Computed values

1. CdCu₇ in Fm-3m, no. 225: GFN1-xTB (tight binding) (remark: without LO-TO splitting) highest-frequency Γ mode without LO–TO splitting 150 1/cm
2. HoIn₃ in Pm-3m, no. 221: r2SCAN (remark: without LO-TO splitting) highest-frequency Γ mode without LO–TO splitting 144 1/cm
3. Ag₂BeS₄Ti in I-42m, no. 121: r2SCAN (remark: without LO-TO splitting) highest-frequency Γ mode without LO–TO splitting 475 1/cm
4. IrPSe in Pca2₁, no. 29: r2SCAN (remark: without LO-TO splitting) highest-frequency Γ mode without LO–TO splitting 440 1/cm
5. H₂In₂SeTe in P-6m2, no. 187: PET-OMat-S (machine-learned potential) (remark: without LO-TO splitting) highest-frequency Γ mode without LO–TO splitting 708 1/cm
6. FeTa₅ in P4/mmm, no. 123, +2.4% (100) biaxial strain, out-of-plane dimension fixed: r2SCAN (remark: without LO-TO splitting) highest-frequency Γ mode without LO–TO splitting 209 1/cm
7. Cl₂O₂W in Pmc2₁, no. 26: rVV10 (remark: without LO-TO splitting) highest-frequency Γ mode without LO–TO splitting 951 1/cm
8. CrGeS₂ in R-3m, no. 166: r2SCAN (remark: not the ground state; without LO-TO splitting) highest-frequency Γ mode without LO–TO splitting 341 1/cm
9. AlB2-type B₂Mg: vdW-DF-cx (remark: without LO-TO splitting) highest-frequency Γ mode without LO–TO splitting 679 1/cm
10. AuMoV₂ in P4/mmm, no. 123: PBEsol (remark: without LO-TO splitting) highest-frequency Γ mode without LO–TO splitting 281 1/cm
11. BiGe₂SbSe₅ in R3m, no. 160: r2SCAN+rVV10 (remark: without LO-TO splitting) highest-frequency Γ mode without LO–TO splitting 218 1/cm
12. YSc2InAs in P4/mmm: SevenNet-0 (machine-learned potential) (remark: without LO-TO splitting) highest-frequency Γ mode without LO–TO splitting 399 1/cm